| compound | space group | theory | constant-volume heat capacity at 50 K [J/(mol K)] | constant-volume heat capacity at 100 K [J/(mol K)] | constant-volume heat capacity at 200 K [J/(mol K)] | constant-volume heat capacity at 298 K [J/(mol K)] | constant-volume heat capacity at 600 K [J/(mol K)] | constant-volume heat capacity at 1000 K [J/(mol K)] |
|---|---|---|---|---|---|---|---|---|
| Li5Sn2 | R-3m | r2SCAN meta-GGA | 37.8 | 82.6 | 136.5 | 155.4 | 169.4 | 172.9 |
| Ba2Ti6O13 | C2/m | r²SCAN+U | 55 | 158 | 319 | 403 | 487 | 510 |
| Cu3MnSe4 | I-42m | r2SCAN meta-GGA | 75.2 | 137.6 | 179.2 | 190.4 | 196.8 | 198.4 |
| Mg3Ta6O11 | P-3m1 | r2SCAN meta-GGA | 40 | 136 | 300 | 384 | 464 | 486 |
| BaCu(PO4)F | P2_12_12_1 | r2SCAN meta-GGA | 32.0 | 72.8 | 120.8 | 146.4 | 179.2 | 191.2 |
| MgCd2ZnSe4 | I-4 | r²SCAN+rVV10 | 75.2 | 135.2 | 177.6 | 188.8 | 196.8 | 198.4 |
| Rh2Al9 | P2_1/c | r2SCAN meta-GGA | 40 | 126 | 216 | 244 | 266 | 272 |
| SrNbF7 | P2_1/m | r2SCAN meta-GGA | 42.3 | 91.8 | 155.7 | 185.4 | 213.3 | 220.5 |
| BeSiSb2 | I-42d | r²SCAN+rVV10 | 25.6 | 46.4 | 72.8 | 84.8 | 95.6 | 98.0 |
| famatinite Cu3SbS4 | I-42m | r2SCAN meta-GGA | 60.0 | 116.0 | 168.0 | 184.0 | 195.2 | 198.4 |
| Ce(SO4)2·4H2O | Fddd | r²SCAN+rVV10 | 60 | 133 | 237 | 310 | 423 | 483 |
| Ga2GeO5 | Cmcm | r2SCAN meta-GGA | 17.6 | 55.2 | 112.0 | 144.8 | 181.6 | 192.8 |
| SrCdB2O5 | C2/c | r2SCAN meta-GGA | 29.7 | 72.0 | 119.7 | 147.6 | 191.7 | 210.6 |
| Cd2Br3F | C2/m | r²SCAN+rVV10 | 66.0 | 110.4 | 136.8 | 143.4 | 148.2 | 148.8 |
| β-tellurium trioxide (TeO3) | - | r2SCAN meta-GGA | 5.6 | 23.2 | 53.6 | 70.8 | 90.4 | 96.0 |
| ScSbSe3 | R3m | r²SCAN+rVV10 | 47.5 | 89.5 | 113.5 | 119.5 | 123.5 | 124.0 |